Simulation summary

Formula & Symmetry & Functional & Result \\
\hline
tetragonal SmLaSb2Te2 & P4mm & PET-OMat-S (machine-learned potential) & volume of the unit cell 182.6 Å³; number of atoms in the cell 6 \\
spinel MnFe2O4 & - & HSEsol & volume of the unit cell 599.2 Å³; number of formula units Z 8 \\
hexagonal SiSn & P-6m2 & GFN1-xTB (tight binding) & volume of the unit cell 109.0 Å³; number of formula units Z 2 \\
orthorhombic Ta2Nb4GaAl3 & Amm2 & r²SCAN+rVV10 & volume of the unit cell 335.2 Å³; number of formula units Z 2; volume per atom 16.76 Å³ \\
tetragonal WGe2 & I4/mmm & PET-MAD-S 1.6 (machine-learned potential) & volume of the unit cell (Z = 2) 90.12 Å³ \\
tetragonal ThOSe & P4/nmm & DFT-r2SCAN & volume of the unit cell 115.3 Å³; number of atoms in the cell 6 \\
rhombohedral Cs5H4F & R-3m & SevenNet-l3i5 (machine-learned potential) & volume of the unit cell (hexagonal axes, Z = 3) 991.1 Å³ \\
trigonal ordered Ga0.25Al0.75N & P3m1 & MACE-MPA-0 (machine-learned potential) & volume of the unit cell 87.49 Å³; number of atoms in the cell 8 \\
A15 V3Ga & Pm-3n & SevenNet-l3i5 (machine-learned potential) & volume of the unit cell 109.7 Å³; number of formula units Z 2 \\
cubic Cs2LiTlF6 & Fm-3m & DFT-r2SCAN & volume of the unit cell 673.6 Å³; number of formula units Z 4; volume per atom 16.84 Å³ \\
trigonal LiBe3CrS5 & P3m1 & DFT-PBE & volume of the unit cell (10 atoms) 149.8 Å³ \\
cubic SrF2 & - & r²SCAN+D3(BJ)-ATM & volume of the unit cell 192.7 Å³; number of formula units Z 4; volume per atom 16.06 Å³ \\